First-principles data

* non-crystalline Te0.42Se0.29Ge0.16Ag0.13: r2SCAN+rVV10 (remark: a learned potential made the glass; its conductivities tend to be high) minimum thermal conductivity κ_min at room temperature from the Cahill model 0.28 W/(m·K), high-temperature k_min from the Cahill model 0.29 W/(m·K), longitudinal acoustic (LA) sound velocity vLA 2.40 km/s, transverse elastic wave velocity 1.27 km/s